First-principles data

compound & space group & method & remark & result \\
\hline
LaCoGe & P4/nmm & r²SCAN & - & cell volume 127.0 Å³; number of formula units Z 2 \\
YSe$_{2}$ (yttrium diselenide) & P2$_{1}$/c & r²SCAN & - & cell volume (12 atoms) 278.8 Å³ \\
CsSc2CAs & P4mm & PET-OMAD-S (machine-learned potential) & - & cell volume 142.0 Å³; number of atoms in the cell 5 \\
InCuSc2O4 & P-6m2 & r²SCAN & - & cell volume 109.2 Å³; number of atoms in the cell 8 \\
cubic perovskite thallium manganese chloride & - & rev-vdW-DF2 & - & cell volume 122.8 Å³; number of atoms in the cell 5 \\
β-germanium nitride & P6$_{3}$/m & optB86b-vdW & - & cell volume (14 atoms) 175.6 Å³ \\
MnFe$_{6}$Pt$_{2}$Pd & P4mm & PET-OMat-S (machine-learned potential) & - & cell volume 129.5 Å³; number of formula units Z 1 \\
Mg$_{2}$Ga$_{2}$Al & P4/mbm & GGA-PBEsol & - & cell volume (10 atoms) 188.9 Å³ \\
Pu4As3P & Pm-3m & GGA-PBEsol & - & cell volume (8 atoms) 187.0 Å³; volume per atom 23.37 Å³ \\
InSbTe$_{3}$ & R3m & PBE+D3(BJ) & - & cell volume (hexagonal axes) 458.1 Å³; number of formula units Z 3 \\
BaCaZr$_{2}$O$_{6}$ & P4/mmm & GGA-PBE & - & cell volume 146.3 Å³; number of atoms in the cell 10 \\
K$_{2}$OsTaO$_{6}$ & Fm$\bar{3}$m & r²SCAN & - & cell volume (40 atoms) 490.0 Å³ \\
CuCd$_{2}$GaTe$_{2}$S$_{2}$ & C2 & r²SCAN & - & cell volume 418.4 Å³; number of formula units Z 2 \\
TaTe$_{2}$ (tantalum ditelluride) & R$\bar{3}$m & vdW-DF2 & - & cell volume (hexagonal axes, 9 atoms) 284.6 Å³ \\
Ta2VO6 & P42/mnm & r²SCAN+U & - & cell volume 209.0 Å³; number of atoms in the cell 18; volume per atom 11.61 Å³ \\
PbMn$_{2}$O$_{6}$ & P$\bar{3}$1m & SevenNet-l3i5 (machine-learned potential) & not the ground state & cell volume (Z = 1) 102.9 Å³ \\
Pd$_{2}$AgAu & P2/m & EAM (force field) & - & cell volume (4 atoms) 62.87 Å³ \\
HgSnAsBi & R3m & LDA & - & cell volume (hexagonal axes) 387.0 Å³; number of atoms in the cell 12; volume per atom 32.25 Å³ \\
VSi$_{2}$ (vanadium disilicide) & Fm$\bar{3}$m & MACE-MPA-0 (machine-learned potential) & - & cell volume (Z = 4) 176.8 Å³ \\
Ni$_{3}$Pd$_{5}$Se$_{8}$ & C2/m & GGA-PBEsol & - & cell volume 539.5 Å³; number of atoms in the cell 32 \\
K$_{5}$Hg$_{3}$ & P6$_{3}$/mcm & r²SCAN+rVV10 & - & cell volume 650.6 Å³; number of atoms in the cell 16 \\
Ba$_{2}$TiO$_{4}$ (barium orthotitanate) & I4/mmm & r²SCAN & - & cell volume 214.2 Å³; number of atoms in the cell 14 \\
C$_{28}$H$_{24}$N$_{2}$O$_{4}$Se$_{4}$ & P$\bar{1}$ & rVV10 & - & cell volume 648.9 Å³; number of atoms in the cell 62; volume per atom 10.47 Å³ \\
SrPt$_{2}$Zn$_{2}$ & I4/mmm & r²SCAN & - & cell volume (10 atoms) 197.3 Å³; volume per atom 19.73 Å³ \\